Calculated properties

compound; space group; theory; result
Ba₂CrO₅; C2/m; r2SCAN; "chromium electric field gradient (V_zz) -0.90 ×10²¹ V/m²; Cr-site field-gradient asymmetry parameter 0.35; magnitude of e²qQ/h at the Cr site 3.25 MHz; highest nuclear quadrupole resonance frequency of chromium 1.66 MHz"
SrIr3Ge7; R-3c; r2SCAN; "strontium electric field gradient (V_zz) 3.61 ×10²¹ V/m²; Sr-site field-gradient asymmetry parameter 0.00; magnitude of e²qQ/h at the Sr site 26.6 MHz; highest nuclear quadrupole resonance frequency of strontium 4.44 MHz"
Sc₄ZnGa; C2/m; r2SCAN; "zinc electric field gradient (V_zz) -2.80 ×10²¹ V/m²; Zn-site field-gradient asymmetry parameter 0.95; magnitude of e²qQ/h at the Zn site 8.27 MHz; highest nuclear quadrupole resonance frequency of zinc 2.21 MHz; gallium electric field gradient (V_zz) 2.72 ×10²¹ V/m²; Ga-site field-gradient asymmetry parameter 0.26"
rhodium(III) sulfide; R-3c; r2SCAN; "rhodium electric field gradient (V_zz) 1.23 ×10²¹ V/m²; Rh-site field-gradient asymmetry parameter 0.00; sulfur electric field gradient (V_zz) -5.46 ×10²¹ V/m²; S-site field-gradient asymmetry parameter 0.18; magnitude of e²qQ/h at the S site 9.15 MHz; highest nuclear quadrupole resonance frequency of sulfur 4.60 MHz"